Computed values

r2SCAN meta-GGA predicts that Pt3Se4 [P2/m] has a total spin moment per formula unit of 0.00 μB.
r2SCAN meta-GGA predicts that NaCuSe [P4/nmm] has a total spin moment of 0.00 μB/formula unit.
r²SCAN+U predicts that BaLaAlTiO₆ [F-43m] has a net magnetisation per formula unit of 0.00 μB.
HSE06 hybrid DFT predicts that MnCd2 [P4/mmm] (remark: not the ground state) has a net moment per formula unit of 3.98 μB.
r²SCAN+D4 gives NH₄ICl₂ [P-42₁m] a total spin moment of 0.00 μB per formula unit.
BEEF-vdW predicts that D022 VPt3 [I4/mmm] (remark: other calculations of this phase find no net moment) has a net magnetisation per formula unit of 0.74 μB.
optB86b-vdW predicts that Co₂PdNi₂ [C2/m] (remark: another spin order may be lower) has a magnetic moment of 4.98 μB/formula unit.
r2SCAN meta-GGA gives Ba₂Ti₂Te₅ [P2₁2₁2₁] a magnetic moment per formula unit of 0.00 μB.
DFT (PBE) gives Nb8MnOs6 [Cmm2] a total moment μ_tot of 0.00 μB per formula unit.
r²SCAN+D4 predicts that SiHIF₂ [P-1] has a magnetic moment per formula unit of 0.00 μB.
r2SCAN meta-GGA predicts that NaLiRh₅Au₅In₂₀ [Cm] has a magnetic moment of 0.00 μB per formula unit.
DFT (PBEsol) predicts that Ru₂Co [P6₃/mmc] (remark: doubtful; another spin order may be lower) has a net moment of 0.94 μB/formula unit.